{"compound": "zirconium molybdenum tin selenide (ZrMo2SnSe8)", "space_group": "P2/m", "system": "at 2 GPa", "method": "r2SCAN+rVV10", "longest Mo bond length in the first coordination shell [Å]": 2.585, "volumetric strain [%]": -4.639}